{"compound": "Zr3Co2In3", "space_group": "P31m", "method": "r2SCAN+rVV10+SOC", "density of states within about 0.4 eV of the Fermi energy [states/eV per atom]": 0.554}
{"compound": "orthorhombic Ba2Br5", "space_group": "Ibam, orthorhombic", "method": "HSE12s", "density of states within about 0.4 eV of the Fermi energy [states/eV per atom]": 0.170}
{"compound": "Mn4FeRu3Ni4Sn4", "space_group": "P-43m", "method": "AM05", "density of states within about 0.4 eV of the Fermi energy [states/eV per atom]": 0.687, "spin polarisation near the Fermi level [%]": -4.69, "maximum local spin moment [μ_B]": 3.427}
{"compound": "Nb3Te4", "space_group": "P63/m", "system": "V substituting for Nb, 1 in 12", "method": "BLYP", "density of states within about 0.4 eV of the Fermi energy [states/eV per atom]": 0.506}
{"compound": "L12 InAg3", "system": "point defect Ni_Ag, Ni doping level: 8.33%", "method": "TM", "density of states within about 0.4 eV of the Fermi energy [states/eV per atom]": 0.351}
{"compound": "tetragonal Ir3MnV2", "space_group": "P4/mmm, tetragonal", "method": "GGA-PBEsol", "density of states within about 0.4 eV of the Fermi energy [states/eV per atom]": 1.224, "spin polarisation near the Fermi level [%]": -22.58, "highest zone-center phonon frequency of the computed cell [cm-1]": 241.1, "maximum local spin moment [μ_B]": 3.366}
{"compound": "monoclinic CoFe5MnGe", "space_group": "P2/m, monoclinic", "system": "ε_biax = +3% in the (100) plane, all other strains zero", "method": "r²SCAN", "remark": "doubtful: the average over energy may be far from the value at the Fermi level itself, and can even change the other way", "density of states within about 0.4 eV of the Fermi energy [states/eV per atom]": 0.667}
{"compound": "tetragonal MoW7", "space_group": "P-4m2, tetragonal", "method": "rev-vdW-DF2", "density of states within about 0.4 eV of the Fermi energy [states/eV per atom]": 0.468}
{"compound": "monoclinic Al2CoSr", "space_group": "P21/m, monoclinic", "method": "HSE", "density of states within about 0.4 eV of the Fermi energy [states/eV per atom]": 0.469}
{"compound": "L10 CuAu", "space_group": "P4/mmm, tetragonal", "system": "point defect Ge_Au, Ge doping level: 6.25%", "method": "r²SCAN", "density of states within about 0.4 eV of the Fermi energy [states/eV per atom]": 0.283}
{"compound": "monoclinic Ga2Al6P6BiSb", "space_group": "Cm, monoclinic", "system": "pressure: 0.5 GPa", "method": "rSCAN", "remark": "doubtful: the average over energy may be far from the value at the Fermi level itself, and can even change the other way", "density of states within about 0.4 eV of the Fermi energy [states/eV per atom]": 0.078}
{"compound": "tetragonal Pt6CoCr", "space_group": "P4mm, tetragonal", "system": "-2% (001) biaxial strain", "method": "r²SCAN", "density of states within about 0.4 eV of the Fermi energy [states/eV per atom]": 0.978, "maximum local spin moment [μ_B]": 3.215, "mean in-plane normal stress in the tension-positive convention [GPa]": -7.516}
{"compound": "orthorhombic Al6NiRuTi4", "space_group": "Imm2, orthorhombic", "method": "r²SCAN", "density of states within about 0.4 eV of the Fermi energy [states/eV per atom]": 0.640}
{"compound": "cubic Ni7Mo", "space_group": "Fm-3m, cubic", "system": "point defect Ta_Mo, 1 of 4 replaced", "method": "GGA-PBEsol", "density of states within about 0.4 eV of the Fermi energy [states/eV per atom]": 1.298, "spin polarisation near the Fermi level [%]": -21.74, "net spin magnetic moment per cell [μ_B]": 5.942, "maximum local spin moment [μ_B]": 0.714}
{"compound": "rhombohedral ZnCu2O4", "space_group": "R3m, rhombohedral", "system": "point defect Ga_Zn (6-fold site), 1 of 4 replaced", "method": "HSE", "remark": "doubtful: the cell isn't fully relaxed", "density of states within about 0.4 eV of the Fermi energy [states/eV per atom]": 0.274}
{"compound": "ω-Ti", "system": "point defect Cr_Ti (11-fold site), 1 of 36 replaced", "method": "r²SCAN", "density of states within about 0.4 eV of the Fermi energy [states/eV per atom]": 1.096}